Simulation summary

Eu2BeSiF2 (#160) by r2SCAN meta-GGA => conventional cell volume (hexagonal axes, 18 atoms) 322.9 Å³
Bi2CoFeO6 (P21/c) by r2SCAN+U => conventional cell volume (20 atoms) 238.4 Å³
Na4Al3Si9O24Cl (#1) by r2SCAN meta-GGA => conventional cell volume 544.5 Å³, number of formula units Z 1, volume per atom 13.28 Å³
LaYSc2Sb2 (#74) by r2SCAN meta-GGA => conventional cell volume (Z = 4) 653.3 Å³, volume per atom 27.22 Å³
MoIr3 (P63/mmc) by HSE06 hybrid DFT => conventional cell volume (Z = 2) 113.7 Å³
gamma′-TiCo3 by DFT (PBEsol) (remark: doubtful: the run may have ended in a false, metastable or unconverged electronic or spin state) => conventional cell volume 44.65 Å³, number of atoms in the cell 4
Cs2Hg2S3 (#12) by DFT (PBEsol) => conventional cell volume 434.8 Å³, number of formula units Z 2, volume per atom 31.06 Å³
Nb5Se8 (#12) by DFT (PBEsol) => conventional cell volume (Z = 2) 522.1 Å³
silver zinc tin sulfide (Ag2ZnSnS4) (#121) by vdW-DF3-opt2 => conventional cell volume (Z = 2) 365.0 Å³
LiRuO3 (#167) by DFT (PBEsol) => conventional cell volume (hexagonal axes) 286.2 Å³, number of formula units Z 6
ThCu2Zn2 (I4/mmm) by r2SCAN meta-GGA => conventional cell volume (Z = 2) 174.1 Å³
BaRuO3 (P63mc) by r2SCAN meta-GGA => conventional cell volume 145.5 Å³, number of atoms in the cell 10
CsCdSb (#187) by r2SCAN+rVV10 => conventional cell volume 119.1 Å³, number of atoms in the cell 3
GeTaMoO6 (#102) by r2SCAN+U+rVV10 => conventional cell volume (18 atoms) 197.5 Å³
MgSn (#221) by PBEsol+U => conventional cell volume 47.23 Å³, number of atoms in the cell 2, volume per atom 23.61 Å³
Mg2AgB2 (#166) by r2SCAN+rVV10 => conventional cell volume (hexagonal axes) 196.3 Å³, number of formula units Z 3
LiLaPtSn (#216) by rMS-RPBEl => conventional cell volume (Z = 4) 330.8 Å³
Sn4SSeTe2 (R-3m) by HSE06 hybrid DFT => conventional cell volume (hexagonal axes) 690.5 Å³, number of formula units Z 3
AlV3O6 (R3) by DFT (PBE) => conventional cell volume (hexagonal axes) 295.5 Å³, number of formula units Z 3, volume per atom 9.849 Å³
Zr4Hg4C3 (#164) by r2SCAN meta-GGA => conventional cell volume (11 atoms) 194.0 Å³
NiSb3(PO4)6 (#146) by r2SCAN+U => conventional cell volume (hexagonal axes, 102 atoms) 1317 Å³, volume per atom 12.91 Å³
Li2SnF6 (P-31m) by r2SCAN+D3(BJ) => conventional cell volume (Z = 1) 94.27 Å³
Al3GaP4 (#215) by GFN1-xTB (tight binding) => conventional cell volume (8 atoms) 173.2 Å³
La7GeBi2N2 (#139) by r2SCAN+rVV10 => conventional cell volume (Z = 2) 667.0 Å³
CoPt2Cu5 (#139) by EAM (force field) => conventional cell volume 191.2 Å³, number of atoms in the cell 16
ScPt2Zn (#59) by r2SCAN meta-GGA => conventional cell volume 126.2 Å³, number of atoms in the cell 8
gallium phosphide (GaP) (#136) by r2SCAN meta-GGA => conventional cell volume 170.9 Å³, number of formula units Z 4, volume per atom 21.36 Å³
ScPtPdZn (#119) by DFT (PBEsol) => conventional cell volume 122.4 Å³, number of formula units Z 2
HfRh3Ga2 (#164) by r2SCAN meta-GGA => conventional cell volume 176.9 Å³, number of atoms in the cell 12
Pu4PCl5 (C2/m) by r2SCAN+rVV10 => conventional cell volume (20 atoms) 518.8 Å³
Mo3Si4 (#139) by r2SCAN meta-GGA => conventional cell volume (Z = 2) 191.5 Å³
CoFe2TcO6 (#146) by r2SCAN+U => conventional cell volume (hexagonal axes, Z = 3) 312.6 Å³